Calculated properties

Formula & Space group & Theory & Result \\
\hline
Bi2TiO5 & Cmcm & DFT (r2SCAN) & energy above the convex hull 114 meV atom⁻¹; cohesive energy per atom 4.90 eV atom⁻¹; mass per unit volume 7.15 g/cm3; formation energy with SOC -1.854 eV atom⁻¹ \\
VTc2O9 & Cmc21 & r²SCAN+rVV10 & energy above the convex hull 8 meV atom⁻¹; cohesive energy per atom 5.39 eV atom⁻¹; mass per unit volume 3.69 g/cm3 \\